First-principles data

Compound & Symmetry & Method & Conventional cell volume (Z = 16) [Å³] \\
\hline
NaReO$_3$ & Fd$\bar{3}$m & r²SCAN & 1054 \\